Simulation summary

With r2SCAN+U, we obtain for the (100) surface of WAlO<sub>4</sub> (space group Cmmm) (outermost layer O, subsurface AlWO<sub>2</sub>) a W magnetic moment (topmost sites, within atomic spheres) of 0.26 Bohr magnetons.
With PBEsol, we obtain for Cs2Al2As2S (space group C2/m) (at 2 GPa) (remark: without LO-TO splitting) a highest-frequency Γ mode without LO–TO splitting of 433 1/cm.
Calculations on Ag<sub>2</sub>BaKTe<sub>4</sub> (space group I4mm) with r2SCAN+rVV10 yield an unscreened free-carrier plasma energy ħω_p of 4.46 eV, a smallest principal Drude plasma energy ħω_p of 0.12 eV, a lowest volume plasmon energy E<sub>p</sub> of 2.11 eV, a spectral width of the transmission window above the plasmon of 0.09 eV, a fraction of incident sunlight absorbed by an opaque specimen of 51 % and a VLT (10 nm film) of 87 %.
Calculations on CdCu<sub>2</sub>AuSc<sub>4</sub> (space group R-3m) with optPBE-vdW yield a mean atomic volume of 19.3 Å³ per atom.
With r2SCAN+rVV10, we obtain for InK<sub>3</sub>Rb<sub>2</sub>Br<sub>6</sub> (space group C2/m) an EFG V<sub>zz</sub> (Rb) of -0.70 ×10²¹ V/m², an electric field gradient asymmetry η at the rubidium nucleus of 0.44, a magnitude of C<sub>Q</sub>(Rb) of 2.26 MHz, a position of the highest-frequency peak in the rubidium NQR spectrum of 1.17 MHz, an EFG V<sub>zz</sub> (In) of -0.57 ×10²¹ V/m² and an electric field gradient asymmetry η at the indium nucleus of 0.17.
Calculations on Ga<sub>2</sub>Zn<sub>3</sub>Ba<sub>4</sub> (space group C2/m) with r2SCAN yield an electron occupation of the 4p subshell per gallium atom of 3.3 and a band center ε_4p − E<sub>F</sub> of occupied Ga states of -2.03 eV.
Calculations on BaMg<sub>2</sub>Sb<sub>2</sub> (0001) (P-3m1) on Sb<sub>2</sub>Te<sub>3</sub> (0001) (R-3m), fit 2 with r2SCAN+rVV10 yield a work of separation W<sub>sep</sub> of 0.396 J m⁻², a d<sub>min</sub> (film–substrate) of 2.92 Å and an interfacial dipole shift of -0.0859 eV.
With r2SCAN, we obtain for the (010) surface of PdIrB (space group Fdd2) a γ<sub>surf</sub> of 2.00 J m⁻².
With r2SCAN+U, we obtain for CrGdTeO<sub>6</sub> (space group P-31c) (calculated at 600 K) an upper cut-off frequency enclosing 50% of the integrated spectral thermal conductivity κ(ω) of 72 1/cm and an upper cut-off frequency enclosing 90% of the integrated spectral thermal conductivity κ(ω) of 306 1/cm.
Calculations on barite-type CaSO4 (space group Pnma) with r2SCAN yield an EFG V<sub>zz</sub> (Ca) of -2.94 ×10²¹ V/m², an electric field gradient asymmetry η at the calcium nucleus of 0.52, a magnitude of C<sub>Q</sub>(Ca) of 2.90 MHz, a position of the highest-frequency peak in the calcium NQR spectrum of 0.604 MHz, an EFG V<sub>zz</sub> (S) of -0.38 ×10²¹ V/m² and an electric field gradient asymmetry η at the sulfur nucleus of 0.24.
With r2SCAN, we obtain for Ga<sub>2</sub>AuPd<sub>8</sub> (space group Immm) an unscreened free-carrier plasma energy ħω_p of 4.11 eV, a smallest principal Drude plasma energy ħω_p of 3.90 eV, a −ε<sub>1</sub>/ε<sub>2</sub> at 633 nm of 0.44, a fraction of incident sunlight absorbed by an opaque specimen of 35 %, a VLT (10 nm film) of 24 % and a hyperbolic bandwidth of 0.00 eV.
When Ni5Ce (P6/mmm) is measured, the density is 8.75 g/cm³ (CaCu5 type, X-ray density from lattice constants). Calculations on Ni<sub>5</sub>Ce (space group P6/mmm) with r2SCAN yield a modulus of rigidity of 71.5 GPa, a modulus of elasticity in tension of 187 GPa, a Poisson coefficient of 0.31, a crystallographic density D<sub>x</sub> of 8.96 g/cm3, a bulk modulus −V(∂P/∂V) of 162 GPa and a universal anisotropy index (5G_V/G<sub>R</sub> + K<sub>V</sub>/K<sub>R</sub> − 6) of 0.17.
Calculations on Mg<sub>3</sub>BO<sub>5</sub>H<sub>2</sub>F (space group Pm) with r2SCAN shifted to the HSE06 gap yield a long-wavelength index of refraction of 1.55, an optical dielectric constant of 2.41, a refractive index n (λ = 589 nm) of 1.56, an optical birefringence (λ → ∞) of 0.040, a refractive-index anisotropy at 589 nm of 0.041 and an Abbe number of 79.
With r2SCAN, we obtain for Cu<sub>3</sub>Ag<sub>5</sub> (space group Amm2) a longest center-to-vertex distance in the Ag coordination polyhedron of 3.169 Å.
Calculations on SnGaBa<sub>2</sub> (space group P2<sub>1</sub>/m) with r2SCAN yield an average spin moment m<sub>s</sub> per Ga site including the moments it induces of 0.55 Bohr magnetons.
With r2SCAN, we obtain for Ni<sub>2</sub>SrSi (space group P6<sub>3</sub>/mmc) a computed band gap E<sub>g</sub> of 0.00 eV.
Calculations on C14H17NO5 (space group P21) with r2SCAN+rVV10 yield a mean atomic volume of 8.9 Å³ per atom.
Calculations on negative charge carriers (e⁻) in SnBe<sub>2</sub>SiAs<sub>4</sub> (space group I-4) with r2SCAN+SOC (remark: The undoped crystal's own electrons and holes change the coefficient by 10 μV/K or more up to 10¹⁸ per cm³ at 900 K, and the second set's often at heavier doping and lower temperature too. Those values hang on the gap, and on giving electrons and holes the same relaxation time. r2SCAN usually makes a gap too narrow. HSE06 gives these bands a gap of 1.20 eV) yield a Seebeck coefficient S at T = 300 K and doping concentration 1e+18 cm⁻³ of -356 μV/K, a Seebeck coefficient S at T = 300 K and doping concentration 1e+19 cm⁻³ of -172 μV/K and a Seebeck coefficient S at T = 300 K and doping concentration 1e+20 cm⁻³ of -59 μV/K.
Calculations on PuThBr<sub>6</sub> (space group R-3) with r2SCAN+U yield an energy above hull (E<sub>hull</sub>) of 30 meV/atom and a crystallographic density D<sub>x</sub> of 5.29 g/cm3.
Calculations on Ra (100) (Im-3m) on BaTiF<sub>6</sub> (10-10) (R-3m) with r2SCAN+rVV10 (remark: this method failed a lab check: work of separation) yield a work of separation W<sub>sep</sub> of 1.07 J m⁻².
With r2SCAN+rVV10, we obtain for Tc<sub>2</sub>HgSrO<sub>8</sub> (space group P-3m1) a Tc–O nearest-neighbor distance of 1.69 Å, a Sr–O nearest-neighbor distance of 2.48 Å and a Hg–O nearest-neighbor distance of 3.10 Å.
Calculations on C<sub>2</sub>Br<sub>4</sub>S<sub>2</sub> (space group P2<sub>1</sub>/c) with r2SCAN+D3(BJ) (remark: doubtful) yield a m<sub>e</sub>* of 1.96 m₀.
Calculations on SnPd<sub>4</sub>Mn<sub>2</sub>Sb (space group R-3m) with r2SCAN yield a net magnetic moment μ of 1.10 μ_B/atom.
Calculations on Rh<sub>2</sub>CeO<sub>5</sub> (space group Pnma) with r2SCAN yield a band-gap shift per unit pressure of 4.8 meV/GPa, a computed slope of E<sub>g</sub> versus the natural logarithm of volume of -1.05 eV, a computed derivative of the smallest direct gap with respect to ln V of -1.07 eV and a bulk modulus −V(∂P/∂V) of 217 GPa.